calcite-type CrBO3
functional: GGA-PBEsol
volume of the conventional unit cell (hexagonal axes): 256.0 Å³
number of formula units Z: 6
volume per atom: 8.534 Å³

trigonal ZnCdTe2 (P3m1, #156)
functional: GGA-PBE
unit-cell volume: 130.3 Å³
number of formula units Z: 1
volume per atom: 32.57 Å³

monoclinic ZnCaP (C2/m, #12)
functional: r²SCAN
unit-cell volume (Z = 4): 253.8 Å³

PbSi3C2Ge2 (Cm)
functional: GFN1-xTB (tight binding)
volume of the unit cell (Z = 2): 297.2 Å³

orthorhombic Cd3SSe2 (Imm2, #44)
functional: GGA-PBEsol
unit cell volume: 324.5 Å³
number of atoms in the cell: 12

tetragonal CdRhMg (I4mm, #107)
functional: r²SCAN
cell volume (6 atoms): 101.6 Å³
volume per atom: 16.94 Å³

trigonal SnPt2Te3 (P-3m1, #164)
functional: r2SCAN+rVV10
cell volume: 295.2 Å³
number of formula units Z: 2

tetragonal Li8AuCu (I41/a, #88)
functional: CHGNet 0.3.0 (machine-learned potential)
cell volume V (Z = 4): 645.2 Å³

K2MoO4 (C2/m)
functional: GGA-PBEsol
cell volume (28 atoms): 503.6 Å³

tetragonal HgS (I-4m2, #119)
functional: PET-OMat-S (machine-learned potential)
unit cell volume (4 atoms): 107.9 Å³

Rb4CaNp3O12 (Im-3m)
functional: r2SCAN+U
volume of the unit cell (Z = 2): 640.8 Å³

CsCl-type AgSc
functional: GGA-PBEsol
cell volume V (Z = 1): 38.66 Å³

tetragonal TlS (I4/mcm, #140)
functional: PET-OMAD-S (machine-learned potential)
volume of the conventional unit cell (Z = 16): 754.7 Å³
volume per atom: 23.58 Å³

zinc-blende HgTe
functional: GGA-PBEsol
conventional cell volume: 275.9 Å³
number of formula units Z: 4

antifluorite Ag2Te
functional: LDA
unit cell volume: 278.9 Å³
number of formula units Z: 4

orthorhombic Ga2NAs (Pmn21, #31)
functional: GGA-PBEsol
unit cell volume: 130.2 Å³
number of formula units Z: 2

rhombohedral Zn2Cd3S4Se (R3m, #160)
functional: AM05
unit cell volume (hexagonal axes): 699.9 Å³
number of formula units Z: 3

trigonal AlBiTeO6 (P312, #149)
functional: r2SCAN+rVV10
volume of the conventional unit cell: 111.1 Å³
number of formula units Z: 1

BiSb2I2 (C2/m)
functional: r2SCAN+rVV10
unit cell volume (20 atoms): 768.8 Å³

cubic AgPdSr2 (Fm-3m, #225)
functional: r²SCAN
unit cell volume: 438.6 Å³
number of formula units Z: 4

tetragonal GaZr2Mg (P4/mmm, #123)
functional: HSE
conventional cell volume: 79.79 Å³
number of atoms in the cell: 4
volume per atom: 19.95 Å³

orthorhombic ZrHf4Pb5O15 (Cmm2, #35)
functional: GGA-PBE
cell volume: 735.0 Å³
number of atoms in the cell: 50

tetragonal SiGe (I-4m2, #119)
functional: LDA
volume of the unit cell: 65.37 Å³
number of atoms in the cell: 4
volume per atom: 16.34 Å³

orthorhombic CrB
functional: GGA-PBEsol
unit cell volume: 65.08 Å³
number of formula units Z: 4
volume per atom: 8.135 Å³

Cu3ScSe3 (R-3)
functional: r²SCAN
unit cell volume (hexagonal axes, Z = 6): 774.9 Å³

monoclinic Ge3Si5 (Cm, #8)
functional: PET-MAD-S 1.6 (machine-learned potential)
unit cell volume: 336.9 Å³
number of atoms in the cell: 16

Be5BO5N (P3m1)
functional: r²SCAN
volume of the conventional unit cell (Z = 1): 80.04 Å³

monoclinic SnCdCu4S6 (P2/m, #10)
functional: HSE12s
conventional cell volume (Z = 1): 216.9 Å³

tetragonal Co5Mn2BeC2 (P4/mbm, #127)
functional: GGA-PBE
unit cell volume: 189.2 Å³
number of atoms in the cell: 20
volume per atom: 9.460 Å³

Mo2Re2ZnAl (Cm)
functional: GGA-PBE
cell volume: 180.8 Å³
number of atoms in the cell: 12
volume per atom: 15.07 Å³

rhombohedral BaSb2B2O7 (R32, #155)
functional: r²SCAN
unit cell volume (hexagonal axes): 496.8 Å³
number of atoms in the cell: 36

monoclinic SnFeAg2Se2S2 (Pc, #7)
functional: GGA-PBEsol
remark: not the ground state
unit cell volume: 376.8 Å³
number of formula units Z: 2